Simulation summary

orthorhombic Mg2ZnS3 (space group Cmc2_1) was studied in r2SCAN, where its highest piezoelectric coupling k² for thickness-longitudinal vibration equals 3.4 %, its highest longitudinal piezoelectric charge constant equals 8.0 pC/N, its maximum longitudinal piezoelectric constant e33 equals 0.49 C/m², its max. clamped-film piezoelectric constant e31,f equals 0.44 C/m², its maximum longitudinal piezoelectric voltage coefficient equals 112.9 mV m/N and its maximum energy harvesting figure of merit e31,f²/ε equals 2.9 GPa.